{"compound": "ordered In0.25Ga0.75P", "space_group": "P-4m2, No. 115", "method": "r²SCAN+D3(BJ)", "remark": "doubtful: it includes the strain energy of another functional's geometry", "heat of formation [eV/atom]": -0.45}
{"compound": "Cs2BiCuBr6 (cesium bismuth copper bromide)", "space_group": "Fm-3m, No. 225", "method": "r2SCAN meta-GGA", "net magnetic moment μ [μB/atom]": 0.00}
{"compound": "Y2Os3B5 (yttrium osmium boride)", "space_group": "C2, No. 5", "method": "DFT (PBE)", "heat of formation [eV/atom]": -0.50}
{"compound": "MgZnO2", "space_group": "P-6m2", "system": "-2% biaxial strain in the (0001) plane", "method": "optB88-vdW", "directionally averaged hole effective mass (harmonic mean) [m₀]": 1.024, "strain energy per atom [meV per atom]": 8.572, "mean in-plane normal stress in the tension-positive convention [GPa]": -5.936}
{"compound": "VF4 (vanadium fluoride)", "space_group": "P2_1/c, No. 14", "method": "r²SCAN+U", "maximum magnetic moment on an individual atom [μB]": 0.75, "magnetization [T]": 0.00, "energy of the lowest non-ferromagnetic order relative to the ferromagnetic state [meV per magnetic atom]": -8}
{"compound": "BaPtCl4 (barium platinum chloride)", "space_group": "P4_2/mmc, No. 131", "method": "HSE06 hybrid DFT", "computed Eg^dir [eV]": 3.08}
{"compound": "Ru-Ag-Rh compound RuAgRh2", "space_group": "P3m1, No. 156", "method": "r2SCAN meta-GGA", "softest optical mode frequency at q = 0 (negative if unstable) [cm⁻¹]": 62.89}
{"compound": "Na2MoCl4 (sodium molybdenum chloride)", "space_group": "P4/mcc, No. 124", "method": "r²SCAN+U+rVV10", "maximum magnetic moment on an individual atom [μB]": 2.61, "magnetization [T]": 0.00, "energy of the lowest non-ferromagnetic order relative to the ferromagnetic state [meV per magnetic atom]": -171}